Calculated properties

NiPd2Zn3 in P4/mmm by r2SCAN meta-GGA -> free-carrier plasma frequency 6.57 eV, vF,rms 8.25 ×10⁵ m/s, ρλ 10.7 ×10⁻¹⁶ Ω m², minimum plasma frequency 5.90 eV, largest principal plasma frequency 7.75 eV, ρ × λ (best axis) 8.69 ×10⁻¹⁶ Ω m²
Zr6CoBi2 in P-62m by r2SCAN meta-GGA -> free-carrier plasma frequency 3.09 eV, vF,rms 3.55 ×10⁵ m/s, ρλ 18.4 ×10⁻¹⁶ Ω m², minimum plasma frequency 1.75 eV, largest principal plasma frequency 4.75 eV, ρ × λ (best axis) 7.91 ×10⁻¹⁶ Ω m²
Sc2Cr3Si4 in P21/c by r2SCAN meta-GGA -> free-carrier plasma frequency 1.26 eV, vF,rms 2.16 ×10⁵ m/s, ρλ 73.6 ×10⁻¹⁶ Ω m², minimum plasma frequency 1.15 eV, largest principal plasma frequency 1.33 eV, ρ × λ (best axis) 66.1 ×10⁻¹⁶ Ω m²
UNi4Zn in F-43m by r2SCAN meta-GGA -> free-carrier plasma frequency 1.19 eV, vF,rms 0.85 ×10⁵ m/s, ρλ 37.7 ×10⁻¹⁶ Ω m²
ScAu2Zn3 in P6/mmm by r2SCAN meta-GGA -> free-carrier plasma frequency 4.17 eV, vF,rms 6.20 ×10⁵ m/s, ρλ 21.8 ×10⁻¹⁶ Ω m², minimum plasma frequency 3.02 eV, largest principal plasma frequency 5.81 eV, ρ × λ (best axis) 13.8 ×10⁻¹⁶ Ω m²
K2MgBr6 in C2/m by r²SCAN+rVV10 -> free-carrier plasma frequency 3.49 eV, vF,rms 11.7 ×10⁵ m/s, ρλ 46.8 ×10⁻¹⁶ Ω m², minimum plasma frequency 0.04 eV, largest principal plasma frequency 6.05 eV, ρ × λ (best axis) 15.6 ×10⁻¹⁶ Ω m²
SrPdAl in Pbcm by r2SCAN meta-GGA -> free-carrier plasma frequency 3.24 eV, vF,rms 4.85 ×10⁵ m/s, ρλ 25.6 ×10⁻¹⁶ Ω m², minimum plasma frequency 1.89 eV, largest principal plasma frequency 4.45 eV, ρ × λ (best axis) 15.0 ×10⁻¹⁶ Ω m²
Y2Pd9Zn in P4/mmm by r2SCAN meta-GGA -> free-carrier plasma frequency 3.43 eV, vF,rms 3.01 ×10⁵ m/s, ρλ 15.7 ×10⁻¹⁶ Ω m², minimum plasma frequency 2.59 eV, largest principal plasma frequency 3.79 eV, ρ × λ (best axis) 13.8 ×10⁻¹⁶ Ω m²
Sc5Cu4Zn in P4/mmm by r2SCAN meta-GGA -> free-carrier plasma frequency 4.86 eV, vF,rms 4.97 ×10⁵ m/s, ρλ 10.7 ×10⁻¹⁶ Ω m², minimum plasma frequency 4.43 eV, largest principal plasma frequency 5.06 eV, ρ × λ (best axis) 9.76 ×10⁻¹⁶ Ω m²
RhCu3 in Cmmm by r2SCAN meta-GGA -> free-carrier plasma frequency 5.67 eV, vF,rms 4.76 ×10⁵ m/s, ρλ 7.95 ×10⁻¹⁶ Ω m², minimum plasma frequency 5.02 eV, largest principal plasma frequency 6.43 eV, ρ × λ (best axis) 5.73 ×10⁻¹⁶ Ω m²
KCdZnF6 in P312 by r2SCAN meta-GGA -> free-carrier plasma frequency 0.38 eV, vF,rms 0.39 ×10⁵ m/s, ρλ 151 ×10⁻¹⁶ Ω m², minimum plasma frequency 0.15 eV, largest principal plasma frequency 0.45 eV, ρ × λ (best axis) 109 ×10⁻¹⁶ Ω m²
MgTaZn2 in P4/mmm by r2SCAN meta-GGA -> free-carrier plasma frequency 4.53 eV, vF,rms 6.95 ×10⁵ m/s, ρλ 17.3 ×10⁻¹⁶ Ω m², minimum plasma frequency 3.52 eV, largest principal plasma frequency 4.96 eV, ρ × λ (best axis) 14.5 ×10⁻¹⁶ Ω m²